{"formula": "gamma-MoC", "sg": "P6̄m2, no. 187", "xc": "PBEsol+DMFT at 600 K with a fixed double counting, paramagnetic", "paramagnet's gap by DMFT [eV]": 0.0, "mass enhancement by DMFT": 1.07, "electronic heat capacity coefficient γ by DMFT, per formula unit [mJ/(mol K²)]": 1.0, "largest instantaneous local moment along one axis by DMFT [μB]": 1.71, "paramagnet's largest lasting local moment along one axis by DMFT [μB]": 0.07, "lab value": "MoC (NaCl type, Fm-3m): band gap = 0 eV (a metal, no gap); MoC (phase not stated): Sommerfeld coefficient = 4.4 mJ/(mol K²) (nearly stoichiometric, composition closest to 1:1)"}
{"formula": "rhombohedral CdInPTe", "sg": "R3m, no. 160", "xc": "DFT-PBEsol", "lowest optical phonon at the zone centre (negative if imaginary) [cm⁻¹]": 36.29, "mean linear thermal expansion coefficient at 300 K [10⁻⁶/K]": 5.142, "mean Grüneisen parameter at 300 K": 0.594, "heat capacity at constant pressure at 300 K [J/(mol K)]": 94.64, "entropy at 298.15 K [J/(mol K)]": 159.48}
{"formula": "orthorhombic Mg₅TiGa₂", "sg": "C222, no. 21", "xc": "PBEsol+DMFT", "electronic heat capacity coefficient γ [mJ/(mol K²)]": 20.592}
{"formula": "amorphous Zn₀.₆₆Hf₀.₁₇Sn₀.₁₇O₁.₃₄", "xc": "r2SCAN+rVV10", "remark": "a learned potential made the glass", "vibrational entropy at 300 K [k_B per atom]": 2.66, "zero-point energy [meV/atom]": 61.4}
{"formula": "La8Ir3", "sg": "R-3", "xc": "DFT-r2SCAN", "energy above hull [meV/atom]": 65, "cohesive energy [eV/atom]": 5.32, "states at Fermi level [per eV per atom]": 1.06, "unenhanced Sommerfeld coefficient [mJ/(mol K²)]": 27.4, "density [g/cm³]": 7.68, "formation energy with spin-orbit coupling [eV/atom]": -0.500}
{"formula": "PtAu14Zn", "sg": "Amm2", "xc": "DFT-r2SCAN", "energy above hull [meV/atom]": 42, "cohesive energy [eV/atom]": 3.48, "states at Fermi level [per eV per atom]": 0.21, "unenhanced Sommerfeld coefficient [mJ/(mol K²)]": 7.8, "density [g/cm³]": 18.23, "formation energy with spin-orbit coupling [eV/atom]": -0.038}
{"formula": "hexagonal MgNbB₄", "sg": "P6/mmm, no. 191", "xc": "DFT-r2SCAN", "energy above hull [meV/atom]": 11, "cohesive energy [eV/atom]": 6.00, "states at Fermi level [per eV per atom]": 0.34, "unenhanced Sommerfeld coefficient [mJ/(mol K²)]": 4.74, "density [g/cm³]": 4.71}
{"formula": "trigonal La₉Co₂NiBi₃", "sg": "P3̄m1, no. 164", "xc": "PBEsol+DMFT", "electronic heat capacity coefficient γ [mJ/(mol K²)]": 47.41}
{"formula": "acetic acid (C₂H₄O₂)", "sg": "Pna2₁, no. 33", "xc": "r2SCAN+rVV10", "vibrational entropy (50 K) [J/(mol K)]": 14.4, "vibrational entropy (100 K) [J/(mol K)]": 38.4, "vibrational entropy (200 K) [J/(mol K)]": 75.2, "vibrational entropy (298 K) [J/(mol K)]": 102.4, "vibrational entropy (600 K) [J/(mol K)]": 171.2, "vibrational entropy (1000 K) [J/(mol K)]": 241.6}
{"formula": "CaMg2Sb2", "sg": "C2/m", "xc": "PET-OMAD-S (machine-learned potential)", "mean linear thermal expansion coefficient at 300 K [10⁻⁶/K]": 15.88, "mean Grüneisen parameter at 300 K": 1.335, "heat capacity at constant pressure at 300 K [J/(mol K)]": 120.60, "entropy at 298.15 K [J/(mol K)]": 182.50}
{"formula": "tetragonal ScNbCoZn", "sg": "P4mm, no. 99", "xc": "PBEsol+DMFT", "electronic heat capacity coefficient γ [mJ/(mol K²)]": 10.488}
{"formula": "cubic RuPdAs", "sg": "F4̄3m, no. 216", "xc": "PBEsol+DMFT", "electronic heat capacity coefficient γ [mJ/(mol K²)]": 3.909}